crystal  space group  case  functional  result
rhombohedral YAlH6  R-3m, #166  -  HSE06  calculated direct band gap 3.76 eV
GaAlN2  R3m  +1% uniaxial strain along [1-100], other dimensions held  PBE  calculated band gap 2.42 eV
monoclinic TlCrCl3  C2/c, #15  -  r²SCAN+U  calculated density 4.82 g cm⁻³; E_compound − E_competing phases -5 meV per atom
tetragonal Li2CaPbO4  I-42m, #121  -  PET-OMAD-S (machine-learned potential)  volume per atom 12.3 Å3/atom